Computed values

| Formula | Space group | Functional | Remark | Result |
|---|---|---|---|---|
| CsOH·6H2O | Pmm2 | r2SCAN+rVV10 | - | magnetic moment per formula unit 0.00 μB |
| Ga2SrS4 | I-4 | vdW-DF3-opt2 | - | total magnetic moment 0.00 μB per formula unit |
| Ga3Pd2Gd | P6/mmm | PBEsol | other calculations of this phase find no net moment | total spin moment per formula unit 7.03 μB |
| Sr4BiNbV6O22 | P1 | r²SCAN | the magnetic order is undecided | total magnetic moment 2.00 μB/formula unit |
| NiFe3Zr2 | Pmma | r²SCAN | the magnetic order is undecided | total magnetic moment 5.78 μB per formula unit |
| In8HoNa | Amm2 | r²SCAN | 4f moments left out | net moment 0.00 μB/formula unit |
| MnBa2O2Cl2 | I4/mmm | r²SCAN | not the ground state | total magnetic moment 5.00 μB per formula unit |
| Mo2NaO4 | Pnma | r2SCAN+rVV10 | - | net moment 0.00 μB/formula unit |
| V4MnLi3O12 | P1 | r2SCAN+U | - | total spin moment 6.0 μB per formula unit |
| PtTe5 | C2/m | r2SCAN+rVV10 | - | total spin moment 0.00 μB per formula unit |
| Zr7LaKO16 | R3 | r²SCAN | - | magnetic moment per formula unit 0.00 μB |
| AlCu7 | Fm-3m | r²SCAN | - | total magnetic moment per formula unit 0.00 μB |
| In4Cd9Na | I4/mcm | r²SCAN | - | magnetic moment per formula unit 0.00 μB |
| UCeH2Cl4 | P-6m2 | r2SCAN+rVV10 | - | total spin moment 0.00 μB per formula unit |
| Co3Fe2Ta5C5 | Pmmn | PBE | another spin order may be lower | net moment 1.71 μB/formula unit |
| m-NbLaO4 | - | r2SCANh | - | total spin moment 0.00 μB/formula unit |